Calculated properties

Formula & Symmetry & System & Method & Result \\
\hline
Cd2Sn2SbP3 & C2 & O on Sb's site & r²SCAN+rVV10 with HSE06 band edges & zero-phonon line for hole capture in charge state -1 0.47 eV; d$_{FC}$ (hole capture, initial charge state -1) 0.22 eV; mean phonon energy ħω for hole capture at q = -1 22 meV; classical barrier for nonradiative hole capture in charge state -1 0.07 eV \\
Cu3POSe3 & Cm & holes & HSE06 with spin–orbit coupling & (S²σ/τ)_max at T = 600 K subject to abs(S) ≥ 100 μV/K 11 ×10¹⁰ W/(m K² s) \\
Pd3MgCu2 & P-3m1 & - & MACE-MPA-0 (machine-learned potential) & elastic stiffness coefficient c$_{44}$ 46.97 GPa; Poisson's ratio ν$_{H}$ in the Hill approximation 0.336; polycrystalline longitudinal sound velocity 4.535 km/s; transverse acoustic velocity v$_{T}$ in polycrystalline form 2.252 km/s; Debye temperature Θ$_{D}$ from the average sound velocity 306.7 K \\
Rb$_{3}$AgMg$_{2}$Cl$_{8}$ & P-3m1 & - & r²SCAN+rVV10 & conduction-band effective mass 0.46 mₑ \\